C$_{30}$H$_{12}$F$_6$N$_2$O$_2$S$_4$ in P-1 | r2SCAN+rVV10 | electrons per atom (filled shells, C 2p): 2.6 | band centre from the valence band top (filled shells, C 2p): -5.37 eV | electrons per atom (filled shells, H 1s): 0.7 | band centre from the valence band top (filled shells, H 1s): -6.20 eV | electrons per atom (filled shells, O 2p): 4.6 | band centre from the valence band top (filled shells, O 2p): -3.71 eV
Cs$_2$Co$_2$Mo$_3$O$_{12}$ in P2$_1$2$_1$2$_1$ | r2SCAN+U | electrons per atom (filled shells, O 2p): 4.9 | band centre from the valence band top (filled shells, O 2p): -2.88 eV